{"formula": "V3Re2Al", "sg": "P4/mmm", "case": "fixed V3Ta2Al cell", "xc": "r²SCAN", "density of states N(E) averaged over approximately E_F ± 0.2 eV [states/eV per atom]": 0.647, "degree of spin polarisation around E_F [%]": 55.86, "maximum site-projected spin moment [μB]": 1.120}
{"formula": "IrSnS4", "sg": "P2/m", "xc": "rVV10", "density of states N(E) averaged over approximately E_F ± 0.2 eV [states/eV per atom]": 0.506, "Voigt–Reuss–Hill shear modulus [GPa]": 32.14, "polycrystalline Young's modulus (Hill) [GPa]": 81.40, "ν (Hill average)": 0.267}
{"formula": "YPdAs", "case": "(100) film, ~14 Å thick, indexed on the ordered crystal's axes, outermost Y replaced by Lu", "xc": "GGA-PBEsol", "density of states N(E) averaged over approximately E_F ± 0.2 eV [states/eV per atom]": 0.284}
{"formula": "PdTe5", "sg": "C2/m", "xc": "PBEsol+SOC", "density of states N(E) averaged over approximately E_F ± 0.2 eV [states/eV per atom]": 0.207}